Computed values

crystal & space group & functional & result \\
\hline
Li2Al3TaO8 & R-3m, #166 & DFT-r2SCAN & conventional cell volume (hexagonal axes) 409.1 Å³; number of atoms in the cell 42 \\
NaYOs3Si3 & P4/nmm & DFT-r2SCAN & conventional cell volume 284.8 Å³; number of atoms in the cell 16 \\
TaW4Ru & P-3m1, #164 & MACE-MPA-0 (machine-learned potential) & conventional cell volume (Z = 1) 95.98 Å³; volume per atom 16.00 Å³ \\
RaSnF6 & R-3, #148 & PET-MAD-S 1.6 (machine-learned potential) & conventional cell volume (hexagonal axes, 24 atoms) 369.5 Å³; volume per atom 15.39 Å³ \\
orthorhombic tridymite (SiO2) & C2221, #20 & non-SCC DFTB (tight binding) & conventional cell volume (24 atoms) 333.8 Å³; volume per atom 13.91 Å³ \\
HfFe2Al & Fm-3m, #225 & PET-OMat-S (machine-learned potential) & conventional cell volume 216.6 Å³; number of atoms in the cell 16 \\
bismuthinite (Bi2S3) & - & r2SCAN+D3(BJ) & conventional cell volume (Z = 4) 500.7 Å³ \\
AuAgIn3Sn & Pmm2, #25 & HISS & conventional cell volume 144.5 Å³; number of atoms in the cell 6 \\